First-principles data

With DFT-r2SCAN, we obtain for LiAgGeO2 (I-4, tetragonal) a unit cell volume (Z = 8) of 602.4 Å³.

With r2SCAN+rVV10, we obtain for thallium uranium tin telluride (Tl2U2SnTe6) (C2/m, monoclinic) a unit cell volume of 818.0 Å³ and a number of atoms in the cell of 22.